Calculated properties

- lead hafnate (No. 87): r2SCAN conventional cell volume (Z = 8) 681.2 Å³